When monoclinic Ca5SnTe6 in C2/m is calculated with r2SCAN+rVV10, the Vzz at the Sn nucleus is -0.085 ×10²¹ V/m² and the electric field gradient asymmetry η at the tin nucleus is 0.83.

When W4Cr5 in I4/mmm is calculated with r2SCAN, the Vzz at the W nucleus is -6.20 ×10²¹ V/m² and the electric field gradient asymmetry η at the tungsten nucleus is 0.09.